formula	symmetry	case	functional	remark	result	measured
KZn4P2As	P4/mmm	on the lattice of RbZn4P2As	MACE-MPA-0+D3(BJ) (machine-learned potential)	-	lowest optical phonon at the zone centre (negative if imaginary) 49.52 cm⁻¹	-
GaBiS4	Cmmm, #65	-	HISS	doubtful: it relaxed to a cell whose proportions differ from the given one's by over 8%	lowest optical phonon at the zone centre (negative if imaginary) -113.3 cm⁻¹	-
In4As3Sb	R3m, #160	-	PET-MAD-S 1.6 (machine-learned potential)	-	lowest optical phonon at the zone centre (negative if imaginary) 32.62 cm⁻¹	-
MgAl2O4 (magnesium aluminate)	Cmcm, #63	+0.75% uniaxial deformation along [100]	r²SCAN	-	lowest optical phonon at the zone centre (negative if imaginary) 114.6 cm⁻¹; mean electronic relative permittivity 3.095; long-wavelength refractive index (mean over directions) 1.759	unstrained MgAl2O4 (Fd-3m): electronic permittivity 2.95 (square of refractive index, labelled sodium D line); unstrained MgAl2O4 (spinel, Fd-3m): refractive index 1.715 (at 589 nm)
2H-tin disulfide	P-3m1, #164	under biaxial strain of -0.8% in the (10-10) plane	CHGNet 0.3.0+D3(BJ) (machine-learned potential)	-	lowest optical phonon at the zone centre (negative if imaginary) 140.5 cm⁻¹	-
BaCaPd	P21/m	-	PBEsol	-	lowest optical phonon at the zone centre (negative if imaginary) 59.53 cm⁻¹	-
NbAu2	I4/mmm	-	PBEsol	-	lowest optical phonon at the zone centre (negative if imaginary) 134.2 cm⁻¹	-
CaAuSb	P63mc, #186	+2.4% uniaxial deformation along [1-100]	r²SCAN	-	lowest optical phonon at the zone centre (negative if imaginary) 45.45 cm⁻¹	-
BaAu2BAs	I4mm, #107	-	PBEsol	-	lowest optical phonon at the zone centre (negative if imaginary) 29.59 cm⁻¹	-
InAlO3	P21/m, #11	-	LDA	-	lowest optical phonon at the zone centre (negative if imaginary) 84.22 cm⁻¹; mean electronic relative permittivity 3.513; long-wavelength refractive index (mean over directions) 1.874	-
BaGeAs2O8	C2/m, #12	under biaxial strain of -1% in the (001) plane	PBEsol	-	lowest optical phonon at the zone centre (negative if imaginary) 57.92 cm⁻¹; mean electronic relative permittivity 3.404; long-wavelength refractive index (mean over directions) 1.845	-
LiSrAs	P63/mmc, #194	-	PET-OMat-S (machine-learned potential)	-	lowest optical phonon at the zone centre (negative if imaginary) 85.81 cm⁻¹	-
ZrMo2N	P4/nmm	-	PBEsol	-	lowest optical phonon at the zone centre (negative if imaginary) 95.23 cm⁻¹; resistivity from phonons at 300 K (in the basal plane) 19.48 μΩ cm; resistivity from phonons at 300 K (along c) 54.48 μΩ cm; electron-phonon coupling constant λ 0.498; electrons' mean free path at 300 K 6.635 nm	-
palmierite-type Ba3Nb2O8	-	-	PBEsol	-	lowest optical phonon at the zone centre (negative if imaginary) -60.20 cm⁻¹	-
LuNi2Si2	I4/mmm	-1% uniaxial strain along [100]	PET-OMat-S (machine-learned potential)	-	lowest optical phonon at the zone centre (negative if imaginary) 135.7 cm⁻¹	-
Na3HgF6	R3, #146	-	PBEsol	-	lowest optical phonon at the zone centre (negative if imaginary) 52.44 cm⁻¹	-
Ti3Pt	Pm-3n, #223	-	MEAM (force field)	-	lowest optical phonon at the zone centre (negative if imaginary) 106.4 cm⁻¹	-
RbCsZn2P2	P-3m1	-	SevenNet-0 (machine-learned potential)	-	lowest optical phonon at the zone centre (negative if imaginary) 43.22 cm⁻¹	-
Ta3W6NbMo2	Immm, #71	-	PET-OMat-S (machine-learned potential)	-	lowest optical phonon at the zone centre (negative if imaginary) 122.2 cm⁻¹	-
WPtCd	P4/nmm	-	PBEsol	-	lowest optical phonon at the zone centre (negative if imaginary) 29.54 cm⁻¹	-
CaCdGa3	I-4m2, #119	-	LDA	-	lowest optical phonon at the zone centre (negative if imaginary) 50.25 cm⁻¹	-
LiScTe2	P-3m1	-	LDA	-	lowest optical phonon at the zone centre (negative if imaginary) 99.73 cm⁻¹	-
Ag5Si	P-62m	-	PBEsol	-	lowest optical phonon at the zone centre (negative if imaginary) 75.67 cm⁻¹; resistivity from phonons at 300 K (in the basal plane) 16.52 μΩ cm; resistivity from phonons at 300 K (along c) 10.65 μΩ cm; electron-phonon coupling constant λ 0.574; electrons' mean free path at 300 K 7.640 nm	-
Cd2Zn2SeS3	C2, #5	-	PET-OMAD-S (machine-learned potential)	-	lowest optical phonon at the zone centre (negative if imaginary) 58.48 cm⁻¹	-
K2NiF4-type Rb2MgF4	I4/mmm	+3% uniaxial strain along [100]	MACE-MPA-0 (machine-learned potential)	-	lowest optical phonon at the zone centre (negative if imaginary) 73.73 cm⁻¹	-
TaRuRhGa	F-43m, #216	fixed ZrRuRhGa cell	PBEsol	-	lowest optical phonon at the zone centre (negative if imaginary) 134.4 cm⁻¹	-
Mg2LaZnP3	P63/mmc, #194	-	PBEsol	-	lowest optical phonon at the zone centre (negative if imaginary) 30.63 cm⁻¹	-
Ca6InGaO2	Fm-3m, #225	under an applied pressure of 1 GPa	HSE06	-	lowest optical phonon at the zone centre (negative if imaginary) 53.11 cm⁻¹	-
Ca2Rh3Mg	R-3m, #166	-	PET-OMat-S (machine-learned potential)	-	lowest optical phonon at the zone centre (negative if imaginary) 69.40 cm⁻¹	-
MgAlGaO4	Imma, #74	-	r²SCAN	-	lowest optical phonon at the zone centre (negative if imaginary) 210.9 cm⁻¹; mean lattice thermal conductivity at 300 K 39.92 W/(m K); mean lattice thermal conductivity at 300 K with a single isotope of each element 40.80 W/(m K)	-
PtAlGe	F-43m, #216	-	PBEsol	-	lowest optical phonon at the zone centre (negative if imaginary) 169.5 cm⁻¹	-
CaMg2Ag3	P4/mmm, #123	-	r²SCAN	-	lowest optical phonon at the zone centre (negative if imaginary) 68.74 cm⁻¹	-